Simulation summary

* SbS₂ (C2/m, #12), electrons: r2SCAN+SOC peak relaxation-time-normalized power factor at room temperature 11 ×10¹⁰ W/(m K² s), peak relaxation-time-normalized power factor at 600 K 20 ×10¹⁰ W/(m K² s), peak relaxation-time-normalized power factor at 900 K 31 ×10¹⁰ W/(m K² s)